{"compound": "Rb2TeSeS4", "space_group": "P1", "method": "PET-OMat-S (machine-learned potential)", "unit-cell volume [Å³]": 264.5, "number of formula units Z": 1, "volume per atom [Å³]": 33.06}
{"compound": "monoclinic Ni3P3O11", "space_group": "P21/c", "method": "r2SCAN+U", "unit-cell volume [Å³]": 782.7, "number of atoms in the cell": 68, "volume per atom [Å³]": 11.51}
{"compound": "rhombohedral BiTi2As", "space_group": "R-3m", "method": "r2SCAN+rVV10", "unit-cell volume (hexagonal axes, 12 atoms) [Å³]": 240.6, "volume per atom [Å³]": 20.05}
{"compound": "cubic PbSi7", "space_group": "P-43m", "method": "r2SCAN+rVV10", "unit-cell volume [Å³]": 175.8, "number of formula units Z": 1}
{"compound": "tetragonal ZrHfS4", "space_group": "I-4m2", "method": "SevenNet-0+D3(BJ) (machine-learned potential)", "unit-cell volume [Å³]": 267.3, "number of atoms in the cell": 12}
{"compound": "cubic strontium nickel tungstate", "method": "PBEsol", "unit-cell volume (Z = 4) [Å³]": 482.9, "volume per atom [Å³]": 12.07}
{"compound": "orthorhombic Y2TeS2", "space_group": "Immm", "method": "r2SCAN+rVV10", "unit-cell volume [Å³]": 298.7, "number of atoms in the cell": 10}
{"compound": "AlHf2N MAX phase", "space_group": "P63/mmc", "method": "r2SCAN+rVV10", "unit-cell volume (Z = 2) [Å³]": 124.2}
{"compound": "tetragonal RuSrGe", "space_group": "P4/nmm", "method": "r2SCAN+rVV10", "unit-cell volume [Å³]": 136.5, "number of atoms in the cell": 6}
{"compound": "Sr2TiO3F2", "space_group": "P4/nmm", "method": "PBEsol", "unit-cell volume [Å³]": 220.5, "number of formula units Z": 2}
{"compound": "tetragonal FeCrNaP2", "space_group": "P4/nmm", "method": "r2SCAN", "unit-cell volume (10 atoms) [Å³]": 149.7, "volume per atom [Å³]": 14.97}
{"compound": "hexagonal HgZn3Te4", "space_group": "P63mc", "method": "PBEsol", "unit-cell volume [Å³]": 470.5, "number of formula units Z": 2}
{"compound": "cubic Co2Ta", "space_group": "Fd-3m", "method": "r2SCAN", "remark": "doubtful", "unit-cell volume [Å³]": 308.3, "number of formula units Z": 8}
{"compound": "trigonal Cu2SrGeSe4", "space_group": "P3221", "method": "MACE-MPA-0+D3(BJ) (machine-learned potential)", "unit-cell volume (Z = 3) [Å³]": 560.2}
{"compound": "monoclinic Al2MgSe3S", "space_group": "Cm", "method": "TM", "unit-cell volume (Z = 2) [Å³]": 332.6}
{"compound": "orthorhombic CuPt6Co4Fe", "space_group": "Pmm2", "method": "PBEsol", "unit-cell volume (12 atoms) [Å³]": 157.2, "volume per atom [Å³]": 13.10}
{"compound": "MnOs4Co2Pd", "space_group": "I4/mmm", "method": "HSEsol", "remark": "doubtful: it relaxed to a cell whose proportions differ from the given one's by over 8%", "unit-cell volume [Å³]": 210.5, "number of atoms in the cell": 16, "volume per atom [Å³]": 13.16}
{"compound": "monoclinic NbHfYO6", "space_group": "Pc", "method": "PBE", "unit-cell volume (18 atoms) [Å³]": 220.5}
{"compound": "hexagonal Tc3Re", "space_group": "P63/mmc", "method": "r2SCAN", "unit-cell volume (8 atoms) [Å³]": 114.6, "volume per atom [Å³]": 14.32}
{"compound": "pyrochlore yttrium digermanate", "method": "PBE0", "unit-cell volume (Z = 8) [Å³]": 968.0}
{"compound": "CdHgSeTe", "space_group": "P3m1", "method": "SCAN+rVV10", "unit-cell volume [Å³]": 251.2, "number of atoms in the cell": 8, "volume per atom [Å³]": 31.41}
{"compound": "ZrTaSi2", "space_group": "Pmmm", "method": "MACE-MPA-0 (machine-learned potential)", "unit-cell volume [Å³]": 67.34, "number of formula units Z": 1, "volume per atom [Å³]": 16.84}
{"compound": "hexagonal Nb2SrBa3O9", "space_group": "P63/m", "method": "r2SCAN", "unit-cell volume [Å³]": 495.6, "number of atoms in the cell": 30}
{"compound": "orthorhombic TcMg2O4", "space_group": "Imm2", "method": "r2SCAN", "unit-cell volume [Å³]": 304.4, "number of formula units Z": 4}